DFT results

Fe2PtAl2 in I4/mmm by r²SCAN → unit cell volume (Z = 2) 131.1 Å³
L12 Ni3Fe by MEAM (force field) → conventional cell volume 44.88 Å³, number of atoms in the cell 4, volume per atom 11.22 Å³
CdTe by HSEsol → unit-cell volume 271.8 Å³, number of atoms in the cell 8, volume per atom 33.97 Å³
C4H10O6Zn in C2/c by r²SCAN+rVV10 → unit cell volume (84 atoms) 767.8 Å³